Compound  Space group  Method  Result
ordered W0.75Mo0.25O3  P4  PET-OMAD-S (machine-learned potential)  conventional cell volume (16 atoms) 218.0 Å³
magnesium cobalt oxide (Mg5Co2O7)  C2/m  r2SCAN+U  unit cell volume 263.5 Å³; number of atoms in the cell 28
Na2In2Se3S  Cm  DFT (LDA)  volume of the unit cell 352.6 Å³; number of formula units Z 2
TaNbCo4Al6 intermetallic  I4/mmm  PET-OMat-S (machine-learned potential)  unit cell volume 319.1 Å³; number of formula units Z 2
YZnAsO  P4/nmm  r2SCAN+rVV10  volume of the unit cell 135.9 Å³; number of atoms in the cell 8
tellurium-I  -  DFT-HSE06  volume of the conventional unit cell 107.4 Å³; number of atoms in the cell 3
Ti5Re2Mo intermetallic  Pmm2  PET-OMAD-S (machine-learned potential)  unit cell volume 124.1 Å³; number of atoms in the cell 8
GaAl2P2As  Imm2  PET-OMAD-S+D3(BJ) (machine-learned potential)  conventional cell volume 247.0 Å³; number of atoms in the cell 12
HfIrSn intermetallic  F-43m  DFT-PBEsol  unit cell volume 250.0 Å³; number of atoms in the cell 12; volume per atom 20.83 Å³
Ba2AlSn2  Ibam  DFT-r2SCAN  cell volume (20 atoms) 749.4 Å³
InAu3 intermetallic  Fm-3m  WC  volume of the conventional unit cell (Z = 4) 292.6 Å³; volume per atom 18.29 Å³
tin tantalum niobium oxide (SnTaNbO6)  Cm  DFT-PBEsol  volume of the conventional unit cell (Z = 2) 259.4 Å³